First-principles data

Hole-type charge carriers in anticotunnite lithia was studied in HSE06 + spin-orbit coupling, where its (S²σ/τ)_max at T = 300 K equals 21 ×10¹⁰ W/(m K² s), its (S²σ/τ)_max at T = 600 K equals 48 ×10¹⁰ W/(m K² s) and its (S²σ/τ)_max at T = 900 K equals 67 ×10¹⁰ W/(m K² s). Ti8Si2CN3 (space group Cm, No. 8) was studied in r2SCAN, where its formation enthalpy equals -1.32 eV atom⁻¹.